We ran r2SCAN+rVV10 on monoclinic SiS3 (space group P21/c, no. 14) and found that its D_calc is 2.17 g/cc, its decomposition energy (negative if stable) is 84 meV atom⁻¹ and its cohesive energy is 3.99 eV per atom.

We ran r2SCAN on orthorhombic intermetallic ScPd2Sn2 (space group Pmmn, no. 59) and found that its C11 is 168 GPa, its C12 is 70.1 GPa, its C13 is 91.1 GPa, its C22 is 170 GPa, its C23 is 74.4 GPa and its C33 is 156 GPa.

When tetragonal lanthanum zinc mercury silicide (LaZn2HgSi) (space group I4mm, no. 107) is calculated with r2SCAN+SOC, the V/N is 20.2 Å³/atom.

We ran r2SCAN+rVV10 on wurtzite cadmium selenide (space group P63mc, no. 186) and found that its vibrational Helmholtz energy A_vib at 50 K is 21 meV atom⁻¹, its vibrational Helmholtz energy A_vib at 100 K is 14 meV atom⁻¹, its vibrational Helmholtz energy A_vib at 200 K is -14 meV atom⁻¹, its vibrational Helmholtz energy A_vib at 298 K is -54 meV atom⁻¹, its vibrational Helmholtz energy A_vib at 600 K is -218 meV atom⁻¹ and its vibrational Helmholtz energy A_vib at 1000 K is -497 meV atom⁻¹.

When rhombohedral AlGa3P3As (space group R3m, no. 160) is calculated with PET-OMat-S (machine-learned potential), the lowest zone-center optical phonon frequency (negative if imaginary) is 61.85 1/cm.

We ran r2SCAN+rVV10 on tetragonal cadmium zinc telluride (CdZnTe2) (space group P-4m2, no. 115) and found that its D_calc is 5.76 g/cc, its decomposition energy (negative if stable) is 12 meV atom⁻¹ and its cohesive energy is 2.52 eV per atom.

When SrCaCdAs2 (space group Cmc21) is calculated with HSE06, the calculated smallest direct band-gap energy E_g,dir is 1.38 eV and the calculated band-gap energy (incl. SOC) is 1.31 eV.

When triclinic bismuth niobium oxide (Bi3NbO7) (space group P-1, no. 2) is calculated with r2SCAN, the r²SCAN bandgap excluding SOC is 2.77 eV.

We ran HSE06 with spin–orbit coupling on holes in tetragonal NbOBr3 (niobium oxytribromide) (space group P-421m, no. 113) and found that its maximum power factor divided by relaxation time at 300 K is 9.8 ×10¹⁰ W/(m K² s), its maximum power factor divided by relaxation time at 600 K is 14 ×10¹⁰ W/(m K² s) and its maximum power factor divided by relaxation time at 900 K is 15 ×10¹⁰ W/(m K² s).

We ran r2SCAN on rhombohedral Ba2CuO2F (space group R-3m, no. 166) and found that its V/N is 21.5 Å³/atom.

When tetragonal magnesium platinum copper boride (Mg2Pt5CuB2) (space group P4/mbm, no. 127) is calculated with r2SCAN, the E_f is -0.57 eV per atom.

We ran r2SCAN+rVV10 on triclinic C16H16CuN2O5 (space group P-1, no. 2) and found that its Pugh's ratio B/G is 2.41, its longitudinal acoustic velocity is 3.71 km s⁻¹, its shear-wave speed c_s is 1.92 km s⁻¹, its average elastic wave velocity v_m is 2.15 km s⁻¹, its T_D is 304 K and its minimum lattice thermal conductivity κ_min is 0.95 W/(m·K).